Calculated properties

RbY4BiTe4 (R3m)
functional: phonons alone in PBEsol, at 300 K, with spin-orbit coupling
intrinsic (phonon-limited) resistivity ρe-ph at room temperature with spin-orbit coupling (SOC): 60.14 micro-ohm cm
electronic mean free path ℓ at room temperature with spin–orbit interaction: 5.2 nm

CaPt2AuB (P4mm)
functional: phonons alone in PBEsol, at 300 K, with spin-orbit coupling
intrinsic (phonon-limited) resistivity ρe-ph at room temperature with spin-orbit coupling (SOC): 8.73 micro-ohm cm
electronic mean free path ℓ at room temperature with spin–orbit interaction: 30.7 nm